Simulation summary

Crystal	Symmetry	Case	Method	Remark	Result
tetragonal NdPt2B2C	I4/mmm, tetragonal	-	DFT-r2SCAN	-	formation enthalpy -0.7 eV/atom
monoclinic Y5LuN6	C2/m, monoclinic	-	DFT-r2SCAN	without LO-TO splitting	highest optical phonon frequency at Γ 575 cm⁻¹
RhPSe	P213	(001) surface, 11.6 Å film	DFT-PBEsol	doubtful: the gap is so narrow that the bands may be crossed or inverted	calculated band gap Eg 0.1 eV
monoclinic Sr2FeUO6	P2_1/c, monoclinic	-	r2SCAN+U	-	density 6.68 g/cc; energy above the convex hull of competing phases 45 meV atom⁻¹